Calculated properties

Task: estimate the a learned potential, quasi-harmonic to first order, at constant pressure, without any electrons' part, on a structure that the potential relaxed and DFT didn't result for AlV₄C₃ MAX phase.
Answer: constant-pressure heat capacity at 300 K from a machine-learning potential 143.2 J/(mol K)